DFT results

crystal  space group  method  remark  mixing enthalpy with respect to Fm$\bar{3}$m ZrN and Fm$\bar{3}$m NbN [meV atom⁻¹]
NbZrN$_{2}$  P4/mmm  TM  doubtful: the cell and its end members may not have kept one structure  19.52